Calculated properties

Na$_2$InAlSe$_4$ (I-4, tetragonal) by WC -> shear modulus (VRH average) 8.42 GPa, Young's modulus (Voigt–Reuss–Hill average) 22.67 GPa, C11 56.78 GPa, C12 22.41 GPa, C13 23.82 GPa
FrRbKNaOBr2 (Imm2) by GGA-PBEsol -> shear modulus (VRH average) 6.72 GPa, Young's modulus (Voigt–Reuss–Hill average) 17.70 GPa, highest phonon frequency at q = 0 for the cell used in the calculation 321.1 cm^-1, enthalpy of mixing ΔH$_{mix}$ from the I4mm end members FrRbK$_2$OBr$_2$ and FrRbNa$_2$OBr$_2$ -4.245 meV per atom, ν$_H$ 0.318, aggregate compressional wave velocity V$_P$ 2.485 km/s
Cd$_3$Zn$_2$S$_4$Se (R3m, rhombohedral) by Stillinger-Weber (force field) -> shear modulus (VRH average) 36.52 GPa, Young's modulus (Voigt–Reuss–Hill average) 94.05 GPa, C11 128.4 GPa, C12 47.44 GPa, C13 45.83 GPa, C33 129.7 GPa
Sc$_3$Au$_2$Zn$_2$In$_2$ (Cm, monoclinic), constrained to the Sc$_3$Au$_2$Al$_2$Zn$_2$ lattice by SevenNet-0 (machine-learned potential) -> shear modulus (VRH average) 20.45 GPa, Young's modulus (Voigt–Reuss–Hill average) 57.88 GPa, ν$_H$ 0.415, aggregate compressional wave velocity V$_P$ 3.964 km/s, S-wave velocity of the polycrystalline material 1.512 km/s, Debye temperature from elastic constants 193.6 K
C$_4$H$_7$I$_2$NSe$_2$ (Cc, monoclinic) by r²SCAN -> shear modulus (VRH average) 3.73 GPa, Young's modulus (Voigt–Reuss–Hill average) 9.60 GPa, ν$_H$ 0.287, aggregate compressional wave velocity V$_P$ 2.023 km/s, S-wave velocity of the polycrystalline material 1.106 km/s
Zr$_2$GeAs$_3$ (P-4m2, tetragonal) by PET-MAD-S 1.6 (machine-learned potential) -> shear modulus (VRH average) 52.35 GPa, Young's modulus (Voigt–Reuss–Hill average) 133.0 GPa, C11 159.3 GPa, C12 69.62 GPa, C13 54.24 GPa, C33 194.0 GPa
Au2ZnGa3 (P42/mcm) by PET-OMAD-S (machine-learned potential) -> shear modulus (VRH average) 8.41 GPa, Young's modulus (Voigt–Reuss–Hill average) 24.43 GPa, highest phonon frequency at q = 0 for the cell used in the calculation 186.1 cm^-1, energy difference ΔE with respect to the Pn-3m ordered configuration 9.200 meV per atom, ν$_H$ 0.453
Al2SnBi2 (I4/mmm) by PET-OMAD-S (machine-learned potential) -> shear modulus (VRH average) 10.64 GPa, Young's modulus (Voigt–Reuss–Hill average) 29.99 GPa, C11 63.40 GPa, C12 49.17 GPa, C13 49.41 GPa, C33 68.94 GPa
In$_3$PSb$_2$ (I-4m2, tetragonal) by PET-MAD-S 1.6 (machine-learned potential) -> shear modulus (VRH average) 23.28 GPa, Young's modulus (Voigt–Reuss–Hill average) 60.31 GPa, C11 85.32 GPa, C12 22.85 GPa, C13 39.09 GPa, C33 69.48 GPa
KLiCdO2 (C2/m) by GGA-PBEsol -> shear modulus (VRH average) 19.98 GPa, Young's modulus (Voigt–Reuss–Hill average) 53.30 GPa, ν$_H$ 0.334, aggregate compressional wave velocity V$_P$ 4.375 km/s, S-wave velocity of the polycrystalline material 2.185 km/s
SrFe$_2$O$_6$ (P-31m, trigonal) by GGA-PBEsol (remark: not the ground state) -> shear modulus (VRH average) 46.41 GPa, Young's modulus (Voigt–Reuss–Hill average) 122.5 GPa, C11 213.2 GPa, C12 98.12 GPa, C13 72.63 GPa, C33 138.2 GPa
Ca$_2$NiPtIn$_4$ (Amm2, orthorhombic) by MACE-MPA-0 (machine-learned potential) -> shear modulus (VRH average) 28.73 GPa, Young's modulus (Voigt–Reuss–Hill average) 73.44 GPa, ν$_H$ 0.278, aggregate compressional wave velocity V$_P$ 3.580 km/s, S-wave velocity of the polycrystalline material 1.985 km/s, Debye temperature from elastic constants 232.9 K
Ca$_2$GeAl (Cmcm, orthorhombic) by PET-OMAD-S (machine-learned potential) -> shear modulus (VRH average) 28.71 GPa, Young's modulus (Voigt–Reuss–Hill average) 71.56 GPa, ν$_H$ 0.246, aggregate compressional wave velocity V$_P$ 5.148 km/s, S-wave velocity of the polycrystalline material 2.986 km/s, Debye temperature from elastic constants 346.0 K
In6As5P (P31m) by GFN1-xTB (tight binding) -> shear modulus (VRH average) 15.31 GPa, Young's modulus (Voigt–Reuss–Hill average) 42.08 GPa, highest phonon frequency at q = 0 for the cell used in the calculation 327.3 cm^-1, enthalpy of mixing ΔH$_{mix}$ from the P63mc end members InP and InAs -13.28 meV per atom, ν$_H$ 0.374, H$_V$ (empirical estimate) 2.313 GPa
Cs2TlBr3 (Immm) by PET-OMat-S (machine-learned potential) -> shear modulus (VRH average) 5.61 GPa, Young's modulus (Voigt–Reuss–Hill average) 14.50 GPa, ν$_H$ 0.292, aggregate compressional wave velocity V$_P$ 2.123 km/s, S-wave velocity of the polycrystalline material 1.151 km/s, Debye temperature from elastic constants 106.4 K
Cs$_2$HfF$_6$ (Fm-3m, cubic) by LDA -> shear modulus (VRH average) 5.44 GPa, Young's modulus (Voigt–Reuss–Hill average) 15.13 GPa, C11 28.89 GPa, C12 20.25 GPa, C44 6.34 GPa